Computed values

1. perovskite-type BLaRh3: r²SCAN density 9.86 g/cm³, energy above competing phases -38 meV/atom, cohesive energy 6.02 eV/atom, states at Fermi level 0.57 per eV per atom
2. Hg3Ni2Te2F6 (P-3m1): r²SCAN density 7.28 g/cm³, energy above competing phases -6 meV/atom, cohesive energy 3.10 eV/atom
3. hexagonal AlSiSr (No. 194): PBEsol density 3.27 g/cm³, states at Fermi level 0.43 per eV per atom
4. MgH2 (Pnma): r²SCAN density 1.79 g/cm³, energy above competing phases 95 meV/atom, cohesive energy 2.30 eV/atom [measured: MgH2 (P42/mnm): cohesive energy = 658.3 kJ/mol (enthalpy of atomisation at 298 K); MgH2 (tetragonal, P42/mnm): density = 1.45 g/cm³ (298 K)]
5. tetragonal O4RuSr (No. 88): PBE density 4.62 g/cm³, energy above competing phases -41 meV/atom, cohesive energy 5.12 eV/atom
6. tetragonal Cl2F4K2Sn (No. 139): r²SCAN density 2.73 g/cm³, energy above competing phases -8 meV/atom, cohesive energy 3.81 eV/atom
7. tetragonal EuNO2V (No. 123): r²SCAN density 7.41 g/cm³, energy above competing phases 107 meV/atom, cohesive energy 5.82 eV/atom, states at Fermi level 0.83 per eV per atom
8. monoclinic BBrSe (No. 9): r²SCAN+rVV10 density 3.71 g/cm³, energy above competing phases 56 meV/atom, cohesive energy 3.80 eV/atom
9. hexagonal OsSn3Tc2Zr3 (No. 189): r²SCAN density 9.78 g/cm³, cohesive energy 5.60 eV/atom, states at Fermi level 0.638 per eV per atom
10. tetragonal BaCsOs4P4 (No. 123): r²SCAN density 8.91 g/cm³, energy above competing phases -10 meV/atom, cohesive energy 5.52 eV/atom, states at Fermi level 0.41 per eV per atom
11. monoclinic nickel(III) phosphate (NiPO4) (No. 15): r²SCAN+rVV10 density 4.35 g/cm³, cohesive energy 5.12 eV/atom, states at Fermi level 0.09 per eV per atom
12. orthorhombic As2InRb3 (No. 72): r²SCAN+rVV10 density 4.00 g/cm³, cohesive energy 2.46 eV/atom